Simulation summary

NbN (100) (Fm-3m) on a HfZrO4 (001) (P21) [ferroelectric hafnia (100)] substrate was studied in r²SCAN+rVV10, where its smallest cross-interface atomic separation equals 2.09 angstrom and its interfacial dipole energy equals -1.26 eV.